{"compound": "Co2GaAl", "space_group": "No. 123", "method": "r²SCAN", "log moment slope with log volume": 4.22, "hydrostatic bulk modulus [GPa]": 174}
{"compound": "YScSe3", "space_group": "R3", "method": "r²SCAN+rVV10", "isochoric specific heat at 298 K [J/(g K)]": 0.320}
{"compound": "C7H15ClN2O4", "space_group": "No. 1", "method": "r²SCAN+rVV10", "formation energy [eV per atom]": -0.18}
{"compound": "VCrP8", "space_group": "No. 5", "method": "MS-PBEl", "density of states within about 0.2 eV of the Fermi level [states/eV per atom]": 0.347}
{"compound": "YPt2B", "space_group": "No. 180", "method": "r²SCAN", "volume [Å³ per atom]": 16.3}
{"compound": "YbMnGe", "space_group": "No. 62", "method": "r²SCAN", "remark": "metallic, and in good metals electrons carry most of the heat", "bulk over shear modulus": 1.39, "longitudinal sound speed [km/s]": 3.95, "transverse sound speed [km/s]": 2.40, "mean sound speed [km/s]": 2.65, "Debye temperature [K]": 290, "minimum lattice thermal conductivity [W/(m K)]": 0.66}
{"compound": "Sc4FeAu", "space_group": "No. 15", "method": "r²SCAN", "computed band gap with spin-orbit coupling [eV]": 0.00}
{"compound": "NbTcO4", "space_group": "No. 109", "method": "r²SCAN", "Neel temperature [K]": 395, "mean field temperature [K]": 624, "Curie Weiss temperature [K]": -714, "magnon bandwidth [meV]": 214, "fastest magnon speed [km/s]": 80, "slowest magnon speed [km/s]": 44}
{"compound": "MgCd4O5", "space_group": "No. 82", "method": "r²SCAN", "nearest neighbours (Mg–O) [Å]": 1.97, "nearest neighbours (Cd–O) [Å]": 2.19}
{"compound": "SrYZn10", "space_group": "No. 47", "method": "r²SCAN", "interband ε2 (3 eV)": 18, "interband ε2 (5 eV)": 5.3}
{"compound": "Cd4BeTe5", "space_group": "No. 160", "system": "+1% [0001] uniaxial strain", "method": "r²SCAN", "lowest optical phonon at the zone centre (negative if imaginary) [cm⁻¹]": 22.06, "mean electronic relative permittivity": 7.415, "long-wavelength refractive index (mean over directions)": 2.723}
{"compound": "R-3m Bi(01-12)/P4/nmm BaZrN2(001) interface", "method": "r²SCAN+rVV10", "remark": "this method failed a lab check: work of separation", "work of separation [J/m²]": 0.63}
{"compound": "SrV2O2F8", "space_group": "No. 12", "method": "r²SCAN+rVV10", "nearest neighbours (V–O) [Å]": 1.55, "nearest neighbours (V–F) [Å]": 1.80, "nearest neighbours (Sr–F) [Å]": 2.48}
{"compound": "CaYPdCu", "space_group": "No. 38", "method": "r²SCAN", "quadrupole coupling size (Cu) [MHz]": 16.9, "highest NQR line (Cu) [MHz]": 8.90}
{"compound": "full-Heusler Ru2VGa", "system": "electron carriers", "method": "r²SCAN with spin–orbit coupling", "remark": "The undoped crystal's own electrons and holes change the coefficient by 10 μV/K or more up to 10²¹ per cm³ at 300 K, up to 10²¹ at 600 K and up to 10²¹ at 900 K, and the second set's often at heavier doping and lower temperature too. Those values, of which some even have their sign reversed, hang on the overlap, and on giving electrons and holes the same relaxation time. HSE06 gives these bands no gap", "highest power factor over relaxation time (300 K) [×10¹⁰ W/(m K² s)]": 0.060, "highest power factor over relaxation time (600 K) [×10¹⁰ W/(m K² s)]": 0.18, "highest power factor over relaxation time (900 K) [×10¹⁰ W/(m K² s)]": 0.26}
{"compound": "TiPd9Al2", "space_group": "No. 123", "method": "r²SCAN", "mean interband ε2 from 800 to 2500 nm": 41}
{"compound": "NaYRuH6", "space_group": "No. 216", "system": "Pr dopant on a Na site, growth conditions most conducive to defect formation", "method": "r²SCAN with HSE06 band edges", "remark": "further charges may be stable", "formation energy with Fermi level at valence band top (charge +2) [eV]": -5.42}
{"compound": "C40H28O2P2", "space_group": "No. 2", "method": "r²SCAN+rVV10", "energy above hull [meV/atom]": 158, "cohesive energy [eV/atom]": 5.42, "density [g/cm³]": 1.39}
{"compound": "Y3NiB7", "space_group": "No. 63", "method": "r²SCAN", "resistivity times mean free path along worst axis [×10⁻¹⁶ Ω m²]": 43.6}
{"compound": "Fd-3m C(100)/P-4m2 AlGaAs2(001) [zincblende (100)] interface", "method": "r²SCAN+rVV10", "shortest distance across [Å]": 2.01}
{"compound": "TiWPtAl3", "space_group": "No. 38", "system": "uniaxial [010] strain of -3%, laterally clamped", "method": "PET-MAD-S 1.6 (machine-learned potential)", "lowest optical phonon at the zone centre (negative if imaginary) [cm⁻¹]": 108.4}
{"compound": "YRh2 on GaP(001)", "method": "r²SCAN with HSE06 band edges", "remark": "this method failed its lab check", "electron barrier [eV]": 1.14, "hole barrier [eV]": 1.09}
{"compound": "monoclinic NaSbS2", "method": "r²SCAN", "bulk modulus [GPa]": 26}
{"compound": "CeZn3", "space_group": "No. 62", "method": "r²SCAN", "electrons per atom (filled shells, Ce 5d)": 3.1, "band centre from the Fermi level (filled shells, Ce 5d) [eV]": -1.99, "electrons per atom (filled shells, Ce 4f)": 1.2, "band centre from the Fermi level (filled shells, Ce 4f) [eV]": -0.31, "electrons per atom (filled shells, Zn 3d)": 9.9, "band centre from the Fermi level (filled shells, Zn 3d) [eV]": -7.26}